Simulation summary

Calculations on CdAg2SiTe2Se2 (No. 5) with r2SCAN yield a unit cell volume of 458.9 Å³, a number of formula units Z of 2 and a volume per atom of 28.68 Å³.

With PBE, we obtain for Ni2NBr (P3m1) a conventional cell volume of 58.27 Å³ and a number of atoms in the cell of 4.

Calculations on FeAlN2 (Pna21) with r2SCAN yield a cell volume V of 173.9 Å³, a number of formula units Z of 4 and a volume per atom of 10.87 Å³.

Calculations on FeBaH8 (No. 38) with r2SCAN yield a unit cell volume (Z = 2) of 197.2 Å³ and a volume per atom of 9.860 Å³.

With PET-OMat-S (machine-learned potential), we obtain for fluorite-type In2Au a conventional cell volume of 293.7 Å³ and a number of formula units Z of 4.

Calculations on Ho3InNF (P4/mmm) with r2SCAN yield a unit cell volume (6 atoms) of 117.4 Å³ and a volume per atom of 19.57 Å³.

With PET-MAD-S 1.6 (machine-learned potential), we obtain for Sn4PtPd3 (No. 6) a unit-cell volume (8 atoms) of 156.0 Å³ and a volume per atom of 19.50 Å³.

Calculations on V2Ta2TiO10 (No. 113) with HSE06 yield a unit cell volume of 327.0 Å³, a number of formula units Z of 2 and a volume per atom of 10.90 Å³.

With PBEsol, we obtain for Cu3Ta (No. 221) a unit cell volume of 53.24 Å³ and a number of atoms in the cell of 4.

With HSE06+D3, we obtain for PS2 (No. 12) a conventional cell volume of 256.6 Å³ and a number of atoms in the cell of 12.

Calculations on TaSrNO2 (No. 99) with r2SCAN+D3(BJ)-ATM yield a volume of the unit cell (5 atoms) of 66.83 Å³.

Calculations on ZrNi2Ge2 (No. 139) with PBEsol yield a unit cell volume (Z = 2) of 144.3 Å³.

With r2SCAN+SOC, we obtain for RuNi3Nb8 (No. 12) a unit-cell volume of 378.2 Å³ and a number of atoms in the cell of 24.

Calculations on InScN2 (No. 129) with PBEsol yield a cell volume V of 94.73 Å³ and a number of atoms in the cell of 8.

With GAM, we obtain for In3Ga2As2Bi3 (No. 160) a unit-cell volume (hexagonal axes) of 1071 Å³ and a number of formula units Z of 3.

Calculations on Na2H(BH4) (R3m) with r2SCAN yield a conventional cell volume (hexagonal axes) of 257.0 Å³ and a number of atoms in the cell of 24.

Calculations on SnWO4 (No. 65) with PBEsol yield a conventional cell volume of 144.0 Å³ and a number of formula units Z of 2.

Calculations on CdAs2 (Pna21) with r2SCAN yield a volume of the conventional unit cell of 330.0 Å³ and a number of formula units Z of 4.

With r2SCAN+rVV10, we obtain for Rh4Pt2Hg7Pb5 (Cm) a cell volume of 761.4 Å³ and a number of formula units Z of 2.

Calculations on Ta3AlN4 (No. 221) with r2SCAN yield a unit cell volume of 82.64 Å³ and a number of formula units Z of 1.

With HSE06, we obtain for AuCuAgY3Te6 (No. 143) a volume of the conventional unit cell of 364.9 Å³ and a number of atoms in the cell of 12.

Calculations on Zn3Ir2 (No. 166) with r2SCAN+SOC yield a conventional cell volume (hexagonal axes) of 205.9 Å³, a number of atoms in the cell of 15 and a volume per atom of 13.73 Å³.

With PBEsol, we obtain for CdZnTe2 (P3m1) a unit cell volume of 124.0 Å³ and a number of formula units Z of 1.

Calculations on PdPbBa2O4 (No. 139) with WC yield a volume of the conventional unit cell of 276.5 Å³ and a number of formula units Z of 2.